Calculated properties

LaAl2C2 [P-3m1] by rMS-RPBEl -> volume of the unit cell (5 atoms) 70.54 Å³